Computed values

| Formula | Space group | Method | Result |
|---|---|---|---|
| CrO3Pr | Pnma | r²SCAN+U | molar heat capacity at constant volume at 50 K 13.0 J/(mol K); molar heat capacity at constant volume at 100 K 37.0 J/(mol K); molar heat capacity at constant volume at 200 K 76.0 J/(mol K); molar heat capacity at constant volume at 298 K 96.5 J/(mol K); molar heat capacity at constant volume at 600 K 116.0 J/(mol K); molar heat capacity at constant volume at 1000 K 121.5 J/(mol K) |
| RbVO3 | Pbcm | r2SCAN | molar heat capacity at constant volume at 50 K 33.0 J/(mol K); molar heat capacity at constant volume at 100 K 57.5 J/(mol K); molar heat capacity at constant volume at 200 K 82.5 J/(mol K); molar heat capacity at constant volume at 298 K 96.0 J/(mol K); molar heat capacity at constant volume at 600 K 114.0 J/(mol K); molar heat capacity at constant volume at 1000 K 120.5 J/(mol K) |
| 3R-Se2Ta | - | r²SCAN+rVV10 | molar heat capacity at constant volume at 50 K 21.3 J/(mol K); molar heat capacity at constant volume at 100 K 48.0 J/(mol K); molar heat capacity at constant volume at 200 K 66.0 J/(mol K); molar heat capacity at constant volume at 298 K 70.5 J/(mol K) |
| MgN4WZn2 | I-42m | r2SCAN | molar heat capacity at constant volume at 50 K 24.0 J/(mol K); molar heat capacity at constant volume at 100 K 62.4 J/(mol K); molar heat capacity at constant volume at 200 K 115.2 J/(mol K); molar heat capacity at constant volume at 298 K 146.4 J/(mol K); molar heat capacity at constant volume at 600 K 182.4 J/(mol K); molar heat capacity at constant volume at 1000 K 192.8 J/(mol K) |
| AgAuIn2O4 | P-6m2 | r2SCAN | molar heat capacity at constant volume at 50 K 48.0 J/(mol K); molar heat capacity at constant volume at 100 K 84.8 J/(mol K); molar heat capacity at constant volume at 200 K 136.8 J/(mol K); molar heat capacity at constant volume at 298 K 164.0 J/(mol K); molar heat capacity at constant volume at 600 K 188.8 J/(mol K); molar heat capacity at constant volume at 1000 K 195.2 J/(mol K) |
| MnNbO4 | C2/m | r²SCAN+U | molar heat capacity at constant volume at 50 K 13.2 J/(mol K); molar heat capacity at constant volume at 100 K 44.4 J/(mol K); molar heat capacity at constant volume at 200 K 89.4 J/(mol K); molar heat capacity at constant volume at 298 K 112.2 J/(mol K); molar heat capacity at constant volume at 600 K 137.4 J/(mol K); molar heat capacity at constant volume at 1000 K 145.2 J/(mol K) |
| CaCrLaO6Ti | Pc | r²SCAN+U | molar heat capacity at constant volume at 50 K 24 J/(mol K); molar heat capacity at constant volume at 100 K 75 J/(mol K); molar heat capacity at constant volume at 200 K 154 J/(mol K); molar heat capacity at constant volume at 298 K 194 J/(mol K); molar heat capacity at constant volume at 600 K 233 J/(mol K); molar heat capacity at constant volume at 1000 K 243 J/(mol K) |
| BaNNbO2 | P4mm | r2SCAN | molar heat capacity at constant volume at 50 K 20.0 J/(mol K); molar heat capacity at constant volume at 100 K 48.5 J/(mol K); molar heat capacity at constant volume at 200 K 83.5 J/(mol K); molar heat capacity at constant volume at 298 K 100.0 J/(mol K); molar heat capacity at constant volume at 600 K 116.5 J/(mol K); molar heat capacity at constant volume at 1000 K 121.5 J/(mol K) |
| Ba3Fe2O9Pt | P63mc | r²SCAN+U | molar heat capacity at constant volume at 50 K 61 J/(mol K); molar heat capacity at constant volume at 100 K 152 J/(mol K); molar heat capacity at constant volume at 200 K 261 J/(mol K); molar heat capacity at constant volume at 298 K 310 J/(mol K); molar heat capacity at constant volume at 600 K 356 J/(mol K); molar heat capacity at constant volume at 1000 K 368 J/(mol K) |
| CaK2MgSb2 | P-4m2 | r²SCAN+rVV10 | molar heat capacity at constant volume at 50 K 67.2 J/(mol K); molar heat capacity at constant volume at 100 K 112.8 J/(mol K); molar heat capacity at constant volume at 200 K 138.0 J/(mol K); molar heat capacity at constant volume at 298 K 144.0 J/(mol K); molar heat capacity at constant volume at 600 K 148.2 J/(mol K); molar heat capacity at constant volume at 1000 K 149.4 J/(mol K) |
| AuS3ScSr | P21/m | r2SCAN | molar heat capacity at constant volume at 50 K 40.2 J/(mol K); molar heat capacity at constant volume at 100 K 88.2 J/(mol K); molar heat capacity at constant volume at 200 K 127.8 J/(mol K); molar heat capacity at constant volume at 298 K 139.2 J/(mol K); molar heat capacity at constant volume at 600 K 147.0 J/(mol K); molar heat capacity at constant volume at 1000 K 148.8 J/(mol K) |
| HfMnS6Sc2 | R3 | r2SCAN | molar heat capacity at constant volume at 50 K 52 J/(mol K); molar heat capacity at constant volume at 100 K 131 J/(mol K); molar heat capacity at constant volume at 200 K 204 J/(mol K); molar heat capacity at constant volume at 298 K 227 J/(mol K); molar heat capacity at constant volume at 600 K 244 J/(mol K); molar heat capacity at constant volume at 1000 K 247 J/(mol K) |